Calculated properties

When cubic perovskite NbBaO3 [Pm-3m, no. 221] is calculated with optB88-vdW, the cell volume is 70.12 Å³ and the number of atoms in the cell is 5. When Cd2SnO4 [Pbam] is calculated with PBE, the cell volume (14 atoms) is 184.9 Å³. When CoY4Si2 [P-3, no. 147] is calculated with r2SCAN, the cell volume (Z = 9) is 1465 Å³. When AlI3 [P21/c] is calculated with HSE06, the cell volume is 848.0 Å³ and the number of formula units Z is 4.